{"formula": "CdZnSSe", "sg": "Pmm2", "xc": "SevenNet-l3i5 (machine-learned potential)", "unit cell volume [Å³]": 99.27, "number of atoms in the cell": 4}
{"formula": "Sn4SbTe7", "sg": "#164", "xc": "vdW-DF-cx", "unit cell volume [Å³]": 375.4, "number of atoms in the cell": 12}
{"formula": "SnHfSrCaO6", "sg": "#47", "xc": "PBE", "unit cell volume (10 atoms) [Å³]": 138.6}
{"formula": "AlRuFeV", "sg": "#129", "xc": "r2SCAN", "unit cell volume (Z = 2) [Å³]": 98.72}
{"formula": "NbS2Cl2", "sg": "#12", "xc": "rev-vdW-DF2", "unit cell volume [Å³]": 434.7, "number of formula units Z": 4}
{"formula": "Al2YIn3N6", "sg": "#8", "xc": "PET-OMAD-S (machine-learned potential)", "unit cell volume [Å³]": 337.5, "number of formula units Z": 2, "volume per atom [Å³]": 14.06}
{"formula": "Zn2CdPr2", "sg": "#71", "xc": "PBE", "unit cell volume [Å³]": 250.6, "number of atoms in the cell": 10, "volume per atom [Å³]": 25.06}
{"formula": "AlMoGe", "sg": "#153", "xc": "r2SCAN", "unit cell volume [Å³]": 134.3, "number of formula units Z": 3}
{"formula": "Re3MoSi4", "sg": "#146", "xc": "r2SCAN", "unit cell volume (hexagonal axes) [Å³]": 329.3, "number of atoms in the cell": 24}
{"formula": "TlYS2", "sg": "R-3m", "xc": "PBEsol", "unit cell volume (hexagonal axes, 12 atoms) [Å³]": 299.4}
{"formula": "Li4Mn5O11", "sg": "P-1", "xc": "r2SCAN+U", "unit cell volume [Å³]": 375.2, "number of atoms in the cell": 40}
{"formula": "GaZnAlO4", "sg": "R3m", "xc": "PBEsol", "unit cell volume (hexagonal axes, Z = 3) [Å³]": 217.2}
{"formula": "VTaMg2O6", "sg": "#146", "xc": "PBE", "unit cell volume (hexagonal axes, Z = 3) [Å³]": 327.0, "volume per atom [Å³]": 10.90}
{"formula": "GaInCdO4", "sg": "#74", "xc": "SevenNet-0 (machine-learned potential)", "unit cell volume [Å³]": 369.7, "number of atoms in the cell": 28}
{"formula": "PtRu5", "sg": "#187", "xc": "MACE-MPA-0 (machine-learned potential)", "unit cell volume (Z = 1) [Å³]": 84.82}
{"formula": "Sn2InCuPt2Hf3", "sg": "#44", "xc": "r2SCAN", "unit cell volume [Å³]": 374.0, "number of formula units Z": 2}